First-principles data

Crystal	Method	Remark	Result
AuZn/a-ZrO2 interface	r2SCAN meta-GGA	a learned potential made the glass	work function of the parted electrode 4.289 eV; unrelaxed work of separation 1.070 J/m²
crystalline Ni/a-HfO2 interface, with 4.5 O/nm² at the interface	r2SCAN meta-GGA	a learned potential made the glass	work function of the parted electrode 6.080 eV; unrelaxed work of separation 2.130 J/m²
AlCr on amorphous Al2O3	r2SCAN meta-GGA	a learned potential made the glass	work function of the parted electrode 4.22 eV; unrelaxed work of separation 1.51 J/m²
AuNi/a-ZrO2 interface	r2SCAN meta-GGA	a learned potential made the glass	work function of the parted electrode 4.813 eV; unrelaxed work of separation 1.241 J/m²
crystalline TiZrC2/a-ZrO2 interface	r2SCAN meta-GGA	a learned potential made the glass	work function of the parted electrode 3.957 eV; unrelaxed work of separation 1.977 J/m²
largely disordered Ba3Mo/a-Al2O3 interface, with 7 O/nm² at the interface	r2SCAN meta-GGA	a learned potential made the glass	work function of the parted electrode 2.493 eV
Pb3Ni/a-Al2O3 interface	r2SCAN meta-GGA	a learned potential made the glass	work function of the parted electrode 3.94 eV; unrelaxed work of separation 0.235 J/m²
CuNi/a-HfO2 interface	r2SCAN meta-GGA	a learned potential made the glass	work function of the parted electrode 4.433 eV; unrelaxed work of separation 1.555 J/m²
Re/a-ZrO2 interface	r2SCAN meta-GGA	a learned potential made the glass	work function of the parted electrode 4.55 eV; unrelaxed work of separation 3.05 J/m²
crystalline HfScN2/a-ZrO2 interface, with 7 O/nm² at the interface	r2SCAN meta-GGA	a learned potential made the glass	work function of the parted electrode 5.484 eV
largely disordered Al3Ru/a-Al2O3 interface, with 4.5 O/nm² at the interface	r2SCAN meta-GGA	a learned potential made the glass	work function of the parted electrode 4.782 eV
crystalline Tc/a-Al2O3 interface, with 4.5 O/nm² at the interface	r2SCAN meta-GGA	a learned potential made the glass	work function of the parted electrode 5.445 eV; unrelaxed work of separation 2.127 J/m²
Ru3In/a-Al2O3 interface	r2SCAN meta-GGA	a learned potential made the glass	work function of the parted electrode 4.291 eV; unrelaxed work of separation 0.810 J/m²
Al3Ni/a-HfSiO4 interface	r2SCAN meta-GGA	a learned potential made the glass	work function of the parted electrode 4.145 eV; unrelaxed work of separation 1.108 J/m²
crystalline Nb3YC4/a-Al2O3 interface, with 2 O/nm² at the interface	r2SCAN meta-GGA	a learned potential made the glass	work function of the parted electrode 4.320 eV; unrelaxed work of separation 2.888 J/m²
Ru3Cr/a-ZrO2 interface	r2SCAN meta-GGA	a learned potential made the glass	work function of the parted electrode 4.405 eV; unrelaxed work of separation 2.405 J/m²
BaLa/a-Al2O3 interface	r2SCAN meta-GGA	a learned potential made the glass	work function of the parted electrode 2.26 eV
crystalline Zr3Hf/a-HfO2 interface, with 2 O/nm² at the interface	r2SCAN meta-GGA	a learned potential made the glass	work function of the parted electrode 3.729 eV; unrelaxed work of separation 3.626 J/m²
Ru3Cr/a-Al2O3 interface	r2SCAN meta-GGA	a learned potential made the glass	work function of the parted electrode 4.397 eV; unrelaxed work of separation 1.808 J/m²
crystalline WZrC2/a-Al2O3 interface, with 4.5 O/nm² at the interface	r2SCAN meta-GGA	a learned potential made the glass	work function of the parted electrode 4.703 eV
crystalline Ta3NbC4/a-HfSiO4 interface, with 7 O/nm² at the interface	r2SCAN meta-GGA	a learned potential made the glass	work function of the parted electrode 5.032 eV
Zr3Mn/a-ZrO2 interface	r2SCAN meta-GGA	a learned potential made the glass	work function of the parted electrode 3.469 eV; unrelaxed work of separation 3.820 J/m²
crystalline NiW/a-Al2O3 interface, with 7 O/nm² at the interface	r2SCAN meta-GGA	a learned potential made the glass	work function of the parted electrode 5.127 eV; unrelaxed work of separation 1.791 J/m²
Ag3Al/a-HfSiO4 interface	r2SCAN meta-GGA	a learned potential made the glass	work function of the parted electrode 4.160 eV; unrelaxed work of separation 0.488 J/m²